First-principles data

[PBE+D3(BJ)] Janus SnSSe (space group P3m1), sheet, 1 layer: cleavage energy = 0.3 J/m2
[PBE+D3(BJ)] TiTaS2Te2 (space group #12), two-dimensional (2D) nanosheet, thickness 1 layer: cleavage energy = 0.5 J/m2
[PBE+D3(BJ)] NbMoS4 (space group Cm), sheet, 2 layers: cleavage energy = 0.6 J/m2
[PBE+D3(BJ)] CdSn3O4 (space group #38), two-dimensional (2D) nanosheet, thickness 1 layer: cleavage energy = 0.6 J/m2
[PET-OMAD-S+D3(BJ) (machine-learned potential)] TiSnF8 (space group #65), two-dimensional (2D) nanosheet, thickness 1 layer: cleavage energy = 0.3 J/m2
[r2SCAN+rVV10] rhombohedral Bi2Te3, two-dimensional (2D) nanosheet, layer count 2: cleavage energy = 0.3 J/m2
[SevenNet-l3i5+D3(BJ) (machine-learned potential)] InGaSe2 (space group #186), two-dimensional (2D) nanosheet, thickness 1 layer: cleavage energy = 0.3 J/m2
[PBE+D3(BJ)] HfZrS3Te (space group Cm), sheet, 1 layer: cleavage energy = 0.4 J/m2
[PBE+D3(BJ)] SnHgSeTe (space group #160), two-dimensional (2D) nanosheet, layer count 2: cleavage energy = 0.4 J/m2
[r2SCAN+rVV10] C (space group #166), two-dimensional (2D) nanosheet, thickness 1 layer: cleavage energy = 0.3 J/m2
[PBE+D3(BJ)] TaWMoS6 (space group Cm), sheet, 1 layer: cleavage energy = 0.6 J/m2
[PET-OMat-S+D3(BJ) (machine-learned potential)] In2SeS (space group #186), two-dimensional (2D) nanosheet, layer count 3: cleavage energy = 0.3 J/m2
[r2SCAN+rVV10] CdCl2-type CoCl2, two-dimensional (2D) nanosheet, thickness 1 layer: cleavage energy = 0.2 J/m2
[SevenNet-0+D3(BJ) (machine-learned potential)] Ga4TeSe3 (space group #10), two-dimensional (2D) nanosheet, thickness 1 layer: cleavage energy = 0.3 J/m2
[PET-OMat-S+D3(BJ) (machine-learned potential)] CdI2-type HfS2, two-dimensional (2D) nanosheet, layer count 3: cleavage energy = 0.4 J/m2
[PBE+D3(BJ)] VSn2PtS8 (space group #3), two-dimensional (2D) nanosheet, layer count 2 (remark: doubtful: the cells may differ in a second way, such as a distortion that only some of them made, so their differences needn't come from the stated change): cleavage energy = 0.4 J/m2